Computed values

compound & symmetry & functional & remark & result \\
\hline
MnIn & P6/mmm & PBEsol & - & volume of the conventional unit cell 113.1 Å³; number of formula units Z 3 \\
lithium aluminum fluoride Li$_2$AlF$_5$ & Immm & PBEsol & - & volume of the conventional unit cell 177.8 Å³; number of atoms in the cell 16 \\
intermetallic Nb$_2$CrFe & Fm$\bar{3}$m & PBEsol & - & volume of the conventional unit cell 224.0 Å³; number of formula units Z 4 \\
intermetallic NbRu$_2$Ti & Fm$\bar{3}$m & AM05+SOC & - & volume of the conventional unit cell 236.0 Å³; number of atoms in the cell 16; volume per atom 14.75 Å³ \\
F$_4$Li$_8$O$_5$Ta$_2$ & P2/m & r2SCAN+rVV10 & - & volume of the conventional unit cell (38 atoms) 327.6 Å³ \\
lithium silver gallium sulfide LiAgGa$_2$S$_4$ & I$\bar{4}$ & HSE06 & - & volume of the conventional unit cell (Z = 2) 334.8 Å³; volume per atom 20.93 Å³ \\
molybdenum ruthenium iridium oxide Mo$_2$RuIrO$_8$ & P2/m & r2SCAN & - & volume of the conventional unit cell 131.2 Å³; number of formula units Z 1 \\
Bi$_3$SbTe$_6$ & Pm & r2SCAN+rVV10 & - & volume of the conventional unit cell (10 atoms) 345.3 Å³ \\
intermetallic CoNi$_3$Cu$_2$ & P3m1 & EAM (force field) & - & volume of the conventional unit cell (6 atoms) 67.45 Å³ \\
K3Nb2AsSe11 & Cc & rev-vdW-DF2 & - & volume of the conventional unit cell (68 atoms) 1872 Å³ \\
intermetallic Er$_2$Fe$_{14}$Co$_3$ & R$\bar{3}$m & r2SCAN & - & volume of the conventional unit cell (hexagonal axes, 57 atoms) 766.1 Å³ \\
B$_3$GaN$_2$Sb$_2$ & P3m1 & rev-vdW-DF2 & - & volume of the conventional unit cell (8 atoms) 101.5 Å³ \\
Rb4AuI3 & Cmmm & r2SCAN+D4 & - & volume of the conventional unit cell (16 atoms) 766.6 Å³ \\
Hf2Zr3TiN6 & C2/m & r2SCAN & - & volume of the conventional unit cell (Z = 2) 276.5 Å³ \\
VPd7 & I4/mmm & HSE06 & - & volume of the conventional unit cell 233.0 Å³; number of formula units Z 2 \\
magnesium cadmium zinc sulfide MgCdZnS$_3$ & P6$_3$mc & PET-OMAD-S (machine-learned potential) & - & volume of the conventional unit cell (Z = 2) 265.4 Å³ \\
B2 LaMg & - & HSE06 & - & volume of the conventional unit cell (2 atoms) 62.86 Å³ \\
I$_4$InO$_{12}$Rb & C2 & MACE-MPA-0 (machine-learned potential) & - & volume of the conventional unit cell (36 atoms) 694.7 Å³ \\
Sb2Si2O7 & C2/m & r2SCAN & - & volume of the conventional unit cell 288.7 Å³; number of formula units Z 2 \\
Sn3PbTe4 & Pm-3m & PBEsol & - & volume of the conventional unit cell 251.6 Å³; number of atoms in the cell 8; volume per atom 31.46 Å³ \\
Pb$_5$Se$_4$Te & I4/m & rVV10 & - & volume of the conventional unit cell 628.7 Å³; number of formula units Z 2 \\
D019 Co$_3$Mo & - & MACE-MPA-0 (machine-learned potential) & - & volume of the conventional unit cell (8 atoms) 92.59 Å³; volume per atom 11.57 Å³ \\
Zr9In2Sn & P4/mmm & r2SCAN & - & volume of the conventional unit cell (Z = 1) 266.9 Å³ \\
C$_4$Ge$_3$PbSi$_6$ & R3m & MACE-MPA-0 (machine-learned potential) & doubtful: it relaxed to a cell whose proportions differ from the given one's by over 8% & volume of the conventional unit cell (hexagonal axes) 640.8 Å³; number of formula units Z 3 \\
Li7Zn2P & R3m & PBEsol & - & volume of the conventional unit cell (hexagonal axes, Z = 3) 422.7 Å³ \\
Ag$_8$Cd$_3$InCmSn$_3$Te$_{12}$S$_4$ & Pm & r2SCAN+rVV10 & - & volume of the conventional unit cell 969.0 Å³; number of atoms in the cell 32 \\
Ga$_4$NSb$_3$ & Pm$\bar{3}$m & LAK & - & volume of the conventional unit cell 179.0 Å³; number of atoms in the cell 8 \\
Hf11VO24 & Pmm2 & PBE & - & volume of the conventional unit cell (Z = 1) 407.3 Å³; volume per atom 11.31 Å³ \\
cesium bismuth fluoride CsBiF$_4$ & P$\bar{3}$m1 & HSE06 & - & volume of the conventional unit cell 241.2 Å³; number of formula units Z 2 \\
cobalt boride CoB & Cmcm & PBEsol & - & volume of the conventional unit cell 60.52 Å³; number of atoms in the cell 8 \\
copper magnesium oxide Cu$_5$MgO$_8$ & I$\bar{4}$m2 & r2SCAN+U & - & volume of the conventional unit cell (28 atoms) 282.0 Å³; volume per atom 10.07 Å³ \\
strontium silver oxide SrAg$_2$O$_2$ & I4$_1$/amd & r2SCAN & - & volume of the conventional unit cell (20 atoms) 333.6 Å³; volume per atom 16.68 Å³ \\